{"compound": "Na2LiSe3", "space_group": "Cm", "method": "HSE", "computed E_gap [eV]": 1.96}
{"compound": "FePTe", "space_group": "P21/c", "system": "on the lattice of FeAsTe", "method": "HSE", "computed E_gap [eV]": 1.92}